Computed values

Within r²SCAN, Ni<sub>2</sub>YbSi<sub>2</sub> in I4/mmm is found to have an elastic constant C<sub>11</sub> of 217 GPa, an elastic constant C<sub>12</sub> of 69.9 GPa, an elastic constant C<sub>13</sub> of 95.8 GPa, an elastic constant C<sub>33</sub> of 217 GPa, an elastic constant C<sub>44</sub> of 83.7 GPa and an elastic constant C<sub>66</sub> of 50.6 GPa.
Within r²SCAN, Sc2NiAgC in P4/mmm is found to have an elastic constant C<sub>11</sub> of 237 GPa, an elastic constant C<sub>12</sub> of 39.0 GPa, an elastic constant C<sub>13</sub> of 79.2 GPa, an elastic constant C<sub>33</sub> of 288 GPa, an elastic constant C<sub>44</sub> of 49.9 GPa and an elastic constant C<sub>66</sub> of 47.4 GPa.